## La$_3$YN in Pm-3m
r²SCAN results
min. optical phonon freq. at Γ (imag. as negative): 79.44 cm^-1
electron-phonon coupling constant λ: 0.819
mean free path l$_e$ of conduction electrons at 300 K: 2.419 nm

## Pd$_3$AgH in Pm-3m
PBE results
mass per unit volume: 10.77 g/cm^3
energy above the convex hull of competing phases: -16 meV per atom
E$_{coh}$: 3.26 eV atom⁻¹
density of states at the Fermi energy: 0.79 per eV per atom